Q: What does r²SCAN give for the point defect Se_i^{×} in Cd2 Mg1 Se5 Zn2 (R3m, No. 160) (cell size N_atoms = 40)?
A: The maximum displacement of a host atom from its unrelaxed position is 1.161 Å.

Q: What does GGA-PBEsol give for the point defect O_i^{×} in Sc1 Se1 (P6_3/mmc, No. 194) (cell size N_atoms = 36)?
A: The maximum displacement of a host atom from its unrelaxed position is 0.503 Å.

Task: estimate the GGA-PBEsol result for the point defect H_i^{×} in Engel's salt (KMgH9C2O10) (cell size N_atoms = 46).
Answer: maximum displacement of a host atom from its unrelaxed position 0.281 Å